{"formula": "Au6YZr", "sg": "Pmm2", "xc": "r2SCAN meta-GGA", "unscreened plasma energy of free electrons [eV]": 4.06, "least unscreened plasma energy over polarisations [eV]": 3.62, "lowest plasmon [eV]": 11.78, "plasmonic quality −ε1/ε2 at 633 nm": 0.00, "sunlight absorbed by an opaque piece [%]": 41, "daylight through a 10 nm film [%]": 30}
{"formula": "InMgScSn", "sg": "Pmmm", "xc": "r2SCAN meta-GGA", "unscreened plasma energy of free electrons [eV]": 5.61, "least unscreened plasma energy over polarisations [eV]": 5.53, "lowest plasmon [eV]": 13.11, "plasmonic quality −ε1/ε2 at 633 nm": 0.42, "sunlight absorbed by an opaque piece [%]": 36, "daylight through a 10 nm film [%]": 21}
{"formula": "CrAu8", "sg": "I4/mmm", "xc": "r2SCAN meta-GGA", "unscreened plasma energy of free electrons [eV]": 6.08, "least unscreened plasma energy over polarisations [eV]": 6.01, "plasmonic quality −ε1/ε2 at 633 nm": 1.2, "sunlight absorbed by an opaque piece [%]": 28, "daylight through a 10 nm film [%]": 40, "width of hyperbolic range [eV]": 0.00}
{"formula": "Tm3Cu4Ge4", "sg": "Immm", "xc": "r2SCAN meta-GGA", "unscreened plasma energy of free electrons [eV]": 3.27, "least unscreened plasma energy over polarisations [eV]": 2.61, "lowest plasmon [eV]": 16.16, "sunlight absorbed by an opaque piece [%]": 51, "daylight through a 10 nm film [%]": 27, "width of hyperbolic range [eV]": 0.00}
{"formula": "Co5B2P", "sg": "I4/mcm", "xc": "r2SCAN meta-GGA", "unscreened plasma energy of free electrons [eV]": 3.09, "least unscreened plasma energy over polarisations [eV]": 2.92, "sunlight absorbed by an opaque piece [%]": 44, "daylight through a 10 nm film [%]": 26, "mean interband ε2 from 800 to 2500 nm": 39}
{"formula": "La3Pt7Ag2", "sg": "R-3m", "xc": "r2SCAN meta-GGA", "unscreened plasma energy of free electrons [eV]": 2.81, "least unscreened plasma energy over polarisations [eV]": 2.66, "lowest plasmon [eV]": 9.35, "plasmonic quality −ε1/ε2 at 633 nm": 0.05, "sunlight absorbed by an opaque piece [%]": 41, "daylight through a 10 nm film [%]": 21}
{"formula": "Ag3SiS4", "sg": "Pmn21", "xc": "r2SCAN meta-GGA", "unscreened plasma energy of free electrons [eV]": 1.70, "least unscreened plasma energy over polarisations [eV]": 1.17, "lowest plasmon [eV]": 15.83, "sunlight absorbed by an opaque piece [%]": 78, "daylight through a 10 nm film [%]": 90, "width of hyperbolic range [eV]": 0.00}
{"formula": "Au5In2Pd5", "sg": "C2/m", "xc": "r2SCAN meta-GGA", "unscreened plasma energy of free electrons [eV]": 5.79, "least unscreened plasma energy over polarisations [eV]": 4.98, "plasmonic quality −ε1/ε2 at 633 nm": 0.60, "sunlight absorbed by an opaque piece [%]": 33, "daylight through a 10 nm film [%]": 32, "width of hyperbolic range [eV]": 0.00}